First-principles data

Task: estimate the r²SCAN result for HfTeH2 (R3m).
Answer: lowest zone-center optical phonon frequency (negative if imaginary) 136.0 cm-1

Q: What does SevenNet-l3i5+D3(BJ) (machine-learned potential) give for YBiO2I2 (P4mm)?
A: The lowest zone-center optical phonon frequency (negative if imaginary) is 50.60 cm-1.